{"formula": "magnesiochromite (magnesium chromite)", "experimental value": "formation enthalpy -1783.6 kJ/mol (picrochromite, 298.15 K)", "xc": "r2SCAN+rVV10", "formation energy from the elements [eV/atom]": -2.68}
{"formula": "monoclinic Na₂PuTe₃", "sg": "C2/m, no. 12", "xc": "r2SCAN+rVV10", "formation energy from the elements [eV/atom]": -1.16}
{"formula": "monoclinic AlNb₂Te₄", "sg": "P2₁/c, no. 14", "xc": "r2SCAN+rVV10", "formation energy from the elements [eV/atom]": -0.58}
{"formula": "triclinic GeB₂ZrS₃O₃", "sg": "P1, no. 1", "xc": "hybrid DFT (HSE06)", "formation energy from the elements [eV/atom]": -1.62}